First-principles data

Pb4Pd4CoZr4 (201) surface (No. 111) by r²SCAN → E_surf 1.42 J/m2
FrLiHgSe2 (I-4m2), (100) surface, 8.8 Å film by PBEsol → E_surf 0.36 J/m2